First-principles data

Mo3 S2 Se6 V1 (P3m1, no. 156) (using the Hf3VS2Se6 cell parameters) was studied in PBEsol+DMFT, where its γ equals 67.12 mJ/(mol K²).
Sr2Pd3In5 (Cmc21) was studied in DFT-r2SCAN, where its energy above the ground-state hull equals 45 meV per atom, its crystal binding energy relative to isolated atoms equals 3.42 eV per atom, its DOS(E_F) equals 0.48 per eV per atom, its Sommerfeld constant without mass enhancement equals 11.3 mJ/(mol K²) and its calculated density equals 7.61 g/cm^3.